Simulation summary

| Crystal | Space group | Case | Method | Remark | Result |
|---|---|---|---|---|---|
| Heusler MnCo2Sb | Fm-3m, No. 225 | - | PBEsol | - | lowest optical phonon frequency at Γ (imaginary shown as negative) 199.5 1/cm |
| L12 TiAl3 | Pm-3m | +1% biaxial strain in the (001) plane | WC | - | lowest optical phonon frequency at Γ (imaginary shown as negative) 248.7 1/cm |
| MnPtCaSi2 | I-4m2, No. 119 | - | PBEsol | - | lowest optical phonon frequency at Γ (imaginary shown as negative) 156.6 1/cm |
| AgNCO | P2_1/m, No. 11 | -3% uniaxial strain along [100] | HSE06+D3 | - | lowest optical phonon frequency at Γ (imaginary shown as negative) 40.59 1/cm |
| Ti3Ge | Pm-3m | - | PBEsol | - | lowest optical phonon frequency at Γ (imaginary shown as negative) 203.9 1/cm |
| CdRh5 | P4/mmm, No. 123 | +1.2% uniaxial strain along [110] | PBEsol | - | lowest optical phonon frequency at Γ (imaginary shown as negative) 82.46 1/cm |
| Zn2RbBO3Cl2 | R32, No. 155 | at 1.5 GPa | PBEsol | - | lowest optical phonon frequency at Γ (imaginary shown as negative) 34.11 1/cm; one-third of the trace of the high-frequency dielectric tensor 2.611; direction-averaged n(0) 1.616; refractive index difference ne − no -0.016 |
| ZnLa2Ge | Fm-3m, No. 225 | - | PBEsol | - | lowest optical phonon frequency at Γ (imaginary shown as negative) 112.7 1/cm; electron-phonon mass enhancement parameter λ 0.551; electron mean free path at 300 K 5.103 nm |
| AlIn2N3 | P3m1, No. 156 | -1% biaxial strain in the (0001) plane | PBEsol | - | lowest optical phonon frequency at Γ (imaginary shown as negative) 67.88 1/cm; average lattice thermal conductivity at 300 K 59.84 W/(m·K); basal-plane (⊥ c) lattice thermal conductivity at T = 300 K 68.26 W/(m·K); c-axis phonon thermal conductivity κph at T = 300 K 42.99 W/(m·K); orientation-averaged phonon thermal conductivity at 300 K for isotopically pure material 60.27 W/(m·K) |
| FeB | Cmcm, No. 63 | +6.75% shear strain between [100] and [001] | CHGNet 0.3.0 (machine-learned potential) | - | lowest optical phonon frequency at Γ (imaginary shown as negative) 147.5 1/cm |
| Sr5MgO6 | C2/m | - | rigid-ion Morse (force field) | - | lowest optical phonon frequency at Γ (imaginary shown as negative) -53.79 1/cm |
| Bi2Si2O7 | C2/m | - | optB88-vdW | - | lowest optical phonon frequency at Γ (imaginary shown as negative) 50.14 1/cm |
| CdZn2S2Se | C222 | +1% biaxial strain in the (001) plane | Stillinger-Weber (force field) | doubtful: it relaxed to a cell whose proportions differ from the given one's by over 8% | lowest optical phonon frequency at Γ (imaginary shown as negative) 61.14 1/cm |
| AlPt2Ti | P4/mmm, No. 123 | - | EAM (force field) | doubtful: it relaxed to a cell whose proportions differ from the given one's by over 8% | lowest optical phonon frequency at Γ (imaginary shown as negative) 63.67 1/cm |
| Ga2In2P2SbAs | P2, No. 3 | - | PET-OMAD-S (machine-learned potential) | - | lowest optical phonon frequency at Γ (imaginary shown as negative) 47.80 1/cm |
| LuMgNO | Pmc2_1, No. 26 | on the lattice of MgLaNO | MACE-MPA-0 (machine-learned potential) | - | lowest optical phonon frequency at Γ (imaginary shown as negative) 71.78 1/cm |